## AlBe₃Ta₂ (#194)
r2SCAN results
Ta 5d electron count per atom (filled states): 3.9
EF-referenced center of mass of the occupied Ta 5d partial DOS: -1.78 eV
Al 3p electron count per atom (filled states): 2.0
EF-referenced center of mass of the occupied Al 3p partial DOS: -3.41 eV

## Ga₂TiZr₂ (#127)
PBEsol results
E_form: -0.55 eV per atom

## CuFe₂As₂O₁₀H₂ (#2)
r2SCAN+U results
elastic constant C45: 5.9 GPa
elastic constant C46: 3.9 GPa
elastic constant C56: 2.6 GPa

## Au₂Sr₂Sb (#12)
r2SCAN+rVV10 results
small-sphere absorption in water over the 400–700 nm range: 17 μm²/μm³
small-sphere absorption in water over the 700–1350 nm range: 5.0 μm²/μm³

## In₂Te₂S (#9), wavelength: 405, thickness: 500, diameter: 20, bias: 1.2, gap: HSE06, bands: semilocal
a photodiode's simulation (drift-diffusion, with HSE06's gap and AMSET on r2SCAN's bands) results
photodiode 3 dB bandwidth: 30.51 GHz
quantum efficiency under 405 nm illumination: 100 %
η × f_3dB: 30.51 GHz
saturation photocurrent density: 4391.9 A/cm²

## AlGa₃Au₃CuTe₈ (#81), temperature: 600, bands: hse06, carriers: holes, doping: 19
derived from AMSET without the carriers' screening of phonons (r2SCAN's bands fitted to HSE06's, with spin-orbit coupling), and from the phonons' Boltzmann equation (r2SCAN+rVV10) results
dimensionless figure of merit at 600 K, optimized over hole concentration, with the phonon thermal conductivity scaled from 300 K: 2.41

## Ta₂Ba₃O₇ (#139)
HISS results
density of electronic states g(E) within roughly 0.4 eV on either side of the Fermi level: 0.219 states/eV per atom

## PuTlCl₅ (#15)
r2SCAN+U results
mean Bader charge on thallium atoms: 0.82 e
mean Bader charge on plutonium atoms: 2.29 e
mean Bader charge on chlorine atoms: -0.62 e

## Hg₂U (101̄0) (#191), 4.4 Å thick
PBEsol results
nearest-neighbor distance averaged over all atoms: 2.950 angstrom
slab thickness between the outermost nuclei: 2.983 angstrom
shortest interatomic distance d_min: 2.950 angstrom

## Ru₆TaHf₅ (#71)
r2SCAN results
modulus of elasticity in shear: 104 GPa
Young's modulus (Y): 268 GPa
negative ratio of transverse to axial strain: 0.30
theoretical density: 14 g/cm^3
bulk modulus B: 218 GPa
universal anisotropy index A^U: 0.20

## Ag₂TeCl₆ (0001) (#148)
the study of adsorption in HSE06+D4 (starting from r2SCAN+rVV10's structures) results
HSE06-D4 adsorption energy of CO: -0.21 eV

## VSe₅ (#63), for T = 600 K
r2SCAN+rVV10 results
ω at 50% κph accumulation: 53 cm^-1
ω at 90% κph accumulation: 117 cm^-1

## BeAs₂O₆ (#162)
HSE06 results
E_form: -1.34 eV per atom

## PbCe₂H₂ (#139)
r2SCAN results
N_5d(EF) of Ce in states/(eV·Ce atom): 0.19
N_4f(EF) of Ce in states/(eV·Ce atom): 0.28
N_6s(EF) of Pb in states/(eV·Pb atom): 0.007
N_6p(EF) of Pb in states/(eV·Pb atom): 0.19
N_1s(EF) of H in states/(eV·H atom): 0.005

## ZrZn₂ on top of 3C-SiC(110)
r2SCAN results
γ_int: 1.67 J m⁻²

## Be₂MgS₃ (#9), Hᵢ defect
r2SCAN with HSE06 band edges results
(+/-) CTL above the VBM: 2.28 eV
(+/-) CTL below the CBM: 1.84 eV